Q: What does r2SCAN+rVV10 give for orthorhombic SSbY3 (Pnma, No. 62)?
A: The net moment per formula unit is 0.46 μB.

Task: estimate the HSE06 hybrid DFT result for orthorhombic CdCu2Se2SnTe2 (Fmm2, No. 42).
Answer: net moment per formula unit 0.00 μB

Q: What does r2SCAN meta-GGA give for orthorhombic MnNi5Sc6 (Pmma, No. 51)?
A: The net moment per formula unit is 0.00 μB.

Task: estimate the r2SCAN+rVV10 result for trigonal Cs3I9Sn2 (P3m1, No. 156).
Answer: net moment per formula unit 0.00 μB

Q: What does r2SCAN+U+rVV10 give for TaVI6 (P-31m)?
A: The net moment per formula unit is 2.0 μB.

Q: What does r2SCAN meta-GGA give for MAX-phase Hf2NSn?
A: The net moment per formula unit is 0.00 μB.

Task: estimate the r2SCAN meta-GGA result for Na3MoN3 (Cc).
Answer: net moment per formula unit 0.00 μB

Q: What does DFT (PBE) give for BaSrV2S6 (P-6m2) (remark: another spin order may be lower)?
A: The net moment per formula unit is 1.49 μB.

Q: What does r2SCAN meta-GGA give for Ba4PbBi2SnO12 (P4/m)?
A: The net moment per formula unit is 0.00 μB.

Q: What does rev-vdW-DF2 give for orthorhombic hafnium triselenide (Pbcn, No. 60)?
A: The net moment per formula unit is 0.00 μB.

Task: estimate the MS2 result for Co2ReGa (Fm-3m) (remark: another spin order may be lower).
Answer: net moment per formula unit 3.81 μB

Task: estimate the PBEsol+SOC result for Mn2Co3Sn (P-3m1) (remark: another spin order may be lower).
Answer: net moment per formula unit 8.98 μB

Task: estimate the r2SCANh result for tetragonal AlNaS2 (I-42d, No. 122).
Answer: net moment per formula unit 0.00 μB

Q: What does r2SCAN meta-GGA give for Zr2RhAl3 (R-3m)?
A: The net moment per formula unit is 1.37 μB.

Q: What does r2SCAN+rVV10 give for orthorhombic Br5NNa2ORu (Pnma, No. 62)?
A: The net moment per formula unit is 0.00 μB.

Q: What does HSE06 hybrid DFT give for KPrO2 (R-3m) (remark: other calculations of this phase find no net moment)?
A: The net moment per formula unit is 2.0 μB.

Q: What does PBEsol+SOC give for tetragonal CoFe2NiPt2 (P4mm, No. 99) (remark: another spin order may be lower)?
A: The net moment per formula unit is 8.85 μB.

Task: estimate the DFT (PBEsol) result for MnFe4Co2Pd (I4/mmm) (remark: another spin order may be lower).
Answer: net moment per formula unit 17.33 μB

Task: estimate the HSE06 hybrid DFT result for monoclinic lithium metaplumbate (C2/c, No. 15).
Answer: net moment per formula unit 0.00 μB

Q: What does DFT (PBE) give for cubic NiRh2Te4 (Fd-3m, No. 227)?
A: The net moment per formula unit is 0.00 μB.

Task: estimate the r2SCAN meta-GGA result for monoclinic Cu2HfSe3 (C2/m, No. 12).
Answer: net moment per formula unit 0.00 μB

Task: estimate the DFT (PBEsol) result for tetragonal Mo2Na2O12TlW2 (P4_2/nnm, No. 134).
Answer: net moment per formula unit 0.00 μB

Task: estimate the r2SCAN meta-GGA result for monoclinic Cu2GeS3 (Cc).
Answer: net moment per formula unit 0.00 μB

Q: What does AM05 give for hexagonal BPt2 (P6_3/mmc, No. 194)?
A: The net moment per formula unit is 0.00 μB.